{"compound": "AuAg2Pd", "space_group": "P-6m2, hexagonal", "system": "on the lattice of AuAg2In", "method": "GGA-PBEsol", "phonon-limited resistivity at 300 K [μΩ cm]": 5.6}
{"compound": "barium-I", "system": "+1.2% uniaxial strain along [111]", "method": "r²SCAN", "phonon-limited resistivity at 300 K [μΩ cm]": 24.9, "expt.": "unstrained Ba (Im-3m): resistivity = 34 μΩ cm (298 K)"}